{"formula": "BeTe", "sg": "P4/nmm", "xc": "r2SCAN+rVV10", "shear modulus [GPa]": 16, "Young's modulus [GPa]": 40}
{"formula": "Li2MgCdP2", "sg": "P-4m2", "xc": "r2SCAN", "shear modulus [GPa]": 43, "Young's modulus [GPa]": 104}
{"formula": "Mo3V5Zr4", "sg": "P-6m2", "xc": "r2SCAN", "shear modulus [GPa]": 28, "Young's modulus [GPa]": 79}
{"formula": "Li2MgNiO4", "sg": "I4/mmm", "xc": "r2SCAN", "shear modulus [GPa]": 94.1, "Young's modulus [GPa]": 232}
{"formula": "ordered Sr0.5Ca0.5ZnGa", "sg": "P-3m1", "xc": "r2SCAN", "shear modulus [GPa]": 38.6, "Young's modulus [GPa]": 91.6, "Poisson ratio": 0.19, "density [g/cm³]": 4.87, "hydrostatic bulk modulus [GPa]": 47.0, "universal anisotropy index": 0.51}
{"formula": "spinel Lu2MgSe4", "xc": "r2SCAN+rVV10", "shear modulus [GPa]": 22.4, "Young's modulus [GPa]": 60.0, "Poisson ratio": 0.34, "density [g/cm³]": 6.18, "hydrostatic bulk modulus [GPa]": 61.2, "universal anisotropy index": 0.71}
{"formula": "AlGe6SiTi4", "sg": "I-4m2", "xc": "r2SCAN", "shear modulus [GPa]": 91.7, "Young's modulus [GPa]": 220, "Poisson ratio": 0.20, "density [g/cm³]": 6.02, "hydrostatic bulk modulus [GPa]": 120, "universal anisotropy index": 0.17}
{"formula": "B2CW3", "sg": "Cmcm", "xc": "r2SCAN+D4", "shear modulus [GPa]": 119, "Young's modulus [GPa]": 319}
{"formula": "ClH2O2Sm", "sg": "Pnma", "xc": "r2SCAN", "shear modulus [GPa]": 28.5, "Young's modulus [GPa]": 72.5, "Poisson ratio": 0.27, "density [g/cm³]": 4.91, "hydrostatic bulk modulus [GPa]": 46.4, "universal anisotropy index": 1.9, "observed": "ClH2O2Sm (P21/m): density = 4.93 g/cm³ (single crystal, X-ray density, X-ray diffraction)"}
{"formula": "Fe2O8P2Sr", "sg": "P21/c", "xc": "r2SCAN+U", "shear modulus [GPa]": 44.8, "Young's modulus [GPa]": 114, "Poisson ratio": 0.27, "density [g/cm³]": 4.03, "hydrostatic bulk modulus [GPa]": 82.2, "universal anisotropy index": 0.22}
{"formula": "GeNi2O14Tc2Te", "sg": "P-31c", "xc": "r2SCAN+U+rVV10", "shear modulus [GPa]": 41, "Young's modulus [GPa]": 101}
{"formula": "C18H10FeN6Ni", "sg": "Pnnm", "xc": "r2SCAN+rVV10", "shear modulus [GPa]": 12.5, "Young's modulus [GPa]": 32.4, "Poisson ratio": 0.30, "density [g/cm³]": 1.77, "hydrostatic bulk modulus [GPa]": 23.7, "universal anisotropy index": 16}
{"formula": "ClOY", "sg": "R-3m", "xc": "r2SCAN+rVV10", "shear modulus [GPa]": 22.5, "Young's modulus [GPa]": 57.4, "Poisson ratio": 0.28, "density [g/cm³]": 4.05, "hydrostatic bulk modulus [GPa]": 33.7, "universal anisotropy index": 3.9}
{"formula": "Cl6Rb2Se", "sg": "Fm-3m", "xc": "r2SCAN", "shear modulus [GPa]": 9, "Young's modulus [GPa]": 21}
{"formula": "As4Sc5Se", "sg": "I4/m", "xc": "r2SCAN", "shear modulus [GPa]": 63.2, "Young's modulus [GPa]": 154, "Poisson ratio": 0.22, "density [g/cm³]": 4.89, "hydrostatic bulk modulus [GPa]": 91.6, "universal anisotropy index": 0.34}
{"formula": "HgTa4Te2", "sg": "I4/mmm", "xc": "r2SCAN", "shear modulus [GPa]": 27, "Young's modulus [GPa]": 69}
{"formula": "FeMoNi6", "sg": "P4/mmm", "xc": "r2SCAN", "shear modulus [GPa]": 96.2, "Young's modulus [GPa]": 253, "Poisson ratio": 0.32, "density [g/cm³]": 9.30, "hydrostatic bulk modulus [GPa]": 228, "universal anisotropy index": 0.58}
{"formula": "Fe2Mn3Si3", "sg": "P63/mcm", "xc": "r2SCAN", "shear modulus [GPa]": 90.3, "Young's modulus [GPa]": 228, "Poisson ratio": 0.26, "density [g/cm³]": 6.15, "hydrostatic bulk modulus [GPa]": 161, "universal anisotropy index": 0.59}
{"formula": "beta-F2Sn", "xc": "r2SCAN+rVV10", "shear modulus [GPa]": 12, "Young's modulus [GPa]": 30, "observed": "F2Sn (monoclinic, C2/c): shear modulus = 12.06 GPa (single crystal, 293 K, Hill average of single-crystal constants, ultrasonic pulse)"}
{"formula": "CsGeH3", "sg": "R3m", "xc": "r2SCAN+rVV10", "shear modulus [GPa]": 6, "Young's modulus [GPa]": 16}
{"formula": "Ba6Bi3O", "sg": "Cmc21", "xc": "PBEsol", "shear modulus [GPa]": 6, "Young's modulus [GPa]": 17}
{"formula": "ordered LaPdSb0.5P0.5", "sg": "P-6m2", "xc": "r2SCAN", "shear modulus [GPa]": 34.5, "Young's modulus [GPa]": 92.2, "Poisson ratio": 0.34, "density [g/cm³]": 7.59, "hydrostatic bulk modulus [GPa]": 89.9, "universal anisotropy index": 0.15}
{"formula": "anti-CdI2-type OTi2", "sg": "P-3m1", "xc": "r2SCAN+rVV10", "shear modulus [GPa]": 123, "Young's modulus [GPa]": 307}
{"formula": "BeGeSb2", "sg": "I-42d", "xc": "r2SCAN+rVV10", "shear modulus [GPa]": 41.7, "Young's modulus [GPa]": 101, "Poisson ratio": 0.22, "density [g/cm³]": 5.38, "hydrostatic bulk modulus [GPa]": 59.9, "universal anisotropy index": 0.32}